Calculated properties

C5HBrClN3S [P21/c] by r²SCAN+rVV10 => quadrupole coupling size (S) 32.7 MHz, highest NQR line (S) 16.4 MHz, field gradient Vzz (Br) 79.1 ×10²¹ V/m², field gradient's asymmetry (Br) 0.11, quadrupole coupling size (Br) 590 MHz, highest NQR line (Br) 296 MHz
CuGaSe2 [P3m1] by r²SCAN => quadrupole coupling size (Ga) 28.6 MHz, highest NQR line (Ga) 14.3 MHz
Zr2Fe5B4 [Fmmm] by r²SCAN => quadrupole coupling size (B) 1.02 MHz, highest NQR line (B) 0.540 MHz
intermetallic Ta2ZnAl3 [P63/mmc] by r²SCAN => quadrupole coupling size (Zn) 6.40 MHz, highest NQR line (Zn) 1.92 MHz, field gradient Vzz (Al) 0.25 ×10²¹ V/m², field gradient's asymmetry (Al) 0.50, quadrupole coupling size (Al) 0.888 MHz, highest NQR line (Al) 0.255 MHz
intermetallic BaMgAu2Al2 [P-3m1] by r²SCAN => quadrupole coupling size (Mg) 3.79 MHz, highest NQR line (Mg) 1.14 MHz, field gradient Vzz (Al) 1.77 ×10²¹ V/m², field gradient's asymmetry (Al) 0.00, quadrupole coupling size (Al) 6.27 MHz, highest NQR line (Al) 1.88 MHz
intermetallic HfAu3Al [Pm-3m] by r²SCAN => quadrupole coupling size (Al) 1.10 MHz, highest NQR line (Al) 0.331 MHz
KCuGa2Cl8 (potassium copper gallium chloride) [P-3] by r²SCAN+rVV10 => quadrupole coupling size (Cu) 3.50 MHz, highest NQR line (Cu) 1.75 MHz, field gradient Vzz (Ga) -0.098 ×10²¹ V/m², field gradient's asymmetry (Ga) 0.00, quadrupole coupling size (Ga) 0.403 MHz, highest NQR line (Ga) 0.202 MHz
intermetallic Ag3ZnAl4 [Immm] by r²SCAN => quadrupole coupling size (Al) 3.66 MHz, highest NQR line (Al) 1.08 MHz